Crystal  Space group  Functional  Result
intermetallic Sc4Co3Ga  P4/mmm  r²SCAN  local magnetic moment on Sc -0.25 μB
intermetallic CrCoPt2  P4/mmm  r²SCAN  local magnetic moment on Cr 3.17 μB; local magnetic moment on Co -2.02 μB; local magnetic moment on Pt -0.13 μB
rubidium lithium plutonium chloride (Rb2LiPuCl6)  Fm-3m  r2SCAN+U  local magnetic moment on Pu 4.69 μB
intermetallic Co4NiPt3  Immm  r²SCAN  local magnetic moment on Ni 0.91 μB